Simulation summary

Cu3Au-type Ni3Sn was studied in DFT-LDA, where its unit cell volume equals 48.17 Å³, its number of atoms in the cell equals 4 and its volume per atom equals 12.04 Å³.